First-principles data

formula & space group & system & theory & remark & result \\
\hline
Hf$_{2}$TiC$_{2}$ & No. 166 & - & HSE & - & energy of formation -0.8 eV/atom \\
MgTiF6 & R-3 & holes & r²SCAN+SOC & The holes are so heavy that they may hop rather than move in bands, which the calculation assumes & Seebeck coefficient at 300 K (doping 1e+18 per cm³) 844 μV/K; Seebeck coefficient at 300 K (doping 1e+19 per cm³) 646 μV/K; Seebeck coefficient at 300 K (doping 1e+20 per cm³) 448 μV/K; Seebeck coefficient at 300 K (doping 1e+21 per cm³) 254 μV/K \\
CdZnSe$_{2}$ & No. 31 & lithium on the zinc site, in the growth that favours it most & r²SCAN+rVV10 with HSE06 band edges & - & formation energy with Fermi level in mid gap 0.02 eV \\
NdOs$_{2}$ & No. 194 & - & r²SCAN & - & energy of formation -0.1 eV/atom \\
Mg2Au5Al & Pbam & - & r²SCAN & - & electrons per atom (filled shells, Au 5d) 9.7; band centre from the Fermi level (filled shells, Au 5d) -5.16 eV; electrons per atom (filled shells, Al 3p) 2.8; band centre from the Fermi level (filled shells, Al 3p) -4.45 eV \\
LaAu$_{2}$Al$_{4}$Si & No. 129 & - & r²SCAN & - & wavelength (dip in reflectance) 460 nm; reflectance (dip in reflectance) 48 % \\
YAlCl$_{6}$ & No. 5 & - & r²SCAN+D3(BJ)-ATM+SOC & doubtful & hole mass (harmonic mean over directions) 1.976 m_e \\
Ca$_{2}$HfO$_{4}$ & No. 61 & - & r²SCAN & - & mean electron mass 0.96 m_e \\